Computed values

TiZr$_{14}$Sc [Amm2, no. 38] by r2SCAN meta-GGA -> plasma energy ħω_p 2.03 eV, square root of the mean-square Fermi velocity 1.74 ×10⁵ m/s, ρ$_{0λ}$ product 22.9 ×10⁻¹⁶ Ω m², minimum plasma frequency 1.77 eV, largest principal value of ω$_p$ 2.29 eV, ρλ product along the best axis 17.2 ×10⁻¹⁶ Ω m²
P63/mmc BN(0001) on Fm-3m Cu(111) by r2SCAN+rVV10 (remark: this method missed its lab check) -> film electronic permittivity (out-of-plane) 2.73
ordered Cs$_{0.5}$Rb$_{0.5}$BrF [I4mm, no. 107], (100) surface, 8.3 Å film by HISS -> surface electron affinity (EA) 2.27 eV
B$_{18}$C$_5$N$_{17}$ [I-4, no. 82] by DFT (PBEsol) -> bulk modulus B 382 GPa
Zr2TaRh [P4/mmm], (110) surface, 7.0 Å film by r2SCAN meta-GGA -> mean nearest-neighbour distance 2.777 angstrom, film thickness (nucleus to nucleus) 4.763 angstrom, minimum distance between any two atoms 2.648 angstrom
Pu$_3$YRb$_4$O$_{12}$ [I4/mmm, no. 139] by r2SCAN meta-GGA -> E$_{hull}$ 38 meV per atom, atomization energy per atom 5.29 eV atom⁻¹, density 7.07 g/cm^3, SOC-corrected formation energy -2.801 eV atom⁻¹
GaLiSTe [Cc, no. 9] by mBJ (remark: doubtful) -> average electron effective mass 0.68 m₀
Sc2(CN2)3 [R-3c], Si on N's site, in equilibrium with the phases into which the crystal would decompose by r2SCAN with HSE06 band edges (remark: further charges may be stable) -> energy of formation for net charge +3 with the electron chemical potential at the VBM 0.13 eV, energy of formation for net charge +2 with the electron chemical potential at the VBM 3.00 eV, energy of formation for net charge +1 with the electron chemical potential at the VBM 4.74 eV, energy of formation for net charge 0 with the electron chemical potential at the VBM 7.37 eV, energy of formation for net charge -1 with the electron chemical potential at the VBM 10.28 eV
GdScSb [P4/nmm] by r2SCAN+rVV10 -> bulk modulus B 73 GPa
Mg2FeRh4Sn [P4/mmm] by r2SCAN with spin–orbit coupling -> magnetic anisotropy constant K -0.28 MJ/m³, magnetocrystalline anisotropy energy -0.20 meV per magnetic atom, net spin magnetization 0.46 T
tetragonal Ba$_4$As$_2$O(001) on rhombohedral CaCO$_3$(10-14) by r2SCAN+rVV10 -> work of separation 0.69 J m⁻², minimum distance across the interface d$_{min}$ 2.65 angstrom, interface dipole potential step ΔV -0.50 eV
VMgCuO$_4$ [Cmcm, no. 63], Mg-on-Cu antisite by r2SCAN with HSE06 band edges (remark: further charges may be stable) -> zero-phonon energy for hole capture at a centre of charge 0 1.73 eV, relaxation energy E$_{rel}$ (hole capture, initial charge 0) 0.66 eV, avg. phonon energy (h⁺ capture at q = 0) 63 meV, lower-bound estimate of the Huang–Rhys parameter S for hole trapping in charge state 0 10.5, classical nonradiative hole-trapping barrier (defect charge 0 before capture) 0.43 eV, peak emission energy E$_{em}$ for hole capture at charge 0 (if radiative) 1.07 eV